First-principles data

Within DFT (r2SCAN), a random alloy of Y0.25Sc0.75B2 (space group P6/mmm) is found to have a mixing energy of 27.6 meV/atom, an interaction parameter of 0.441 eV per shared site, a density of 4.05 g/cm³ and a volume above Vegard's law of 0.5 %.
Within DFT (r2SCAN), a random alloy of (ScxLu1−x)2O3 (x = 0.104) (space group Ia-3) is found to have a mixing energy of 5.7 meV/atom, an interaction parameter of 0.152 eV per shared site, a density of 9.00 g/cm³ and a volume above Vegard's law of 0.0 %.
A random alloy of InN0.967P0.033 (space group P63mc) was studied in DFT (r2SCAN), where its mixing energy equals 17.7 meV/atom, its interaction parameter equals 1.096 eV per shared site, its density equals 6.77 g/cm³ and its volume above Vegard's law equals -0.1 %.